Calculated properties

- ordered Mg1.5Zn0.5Ag in P4/mmm: r2SCAN meta-GGA unscreened free-electron (Drude) plasma energy 7.76 eV, minimum unscreened plasma energy over polarizations 7.40 eV, lowest plasmon excitation energy 9.10 eV, −ε′/ε″ (633 nm) 1.6, solar absorptance at zero transmittance 17 %, daylight transmittance of a 10 nm film 20 %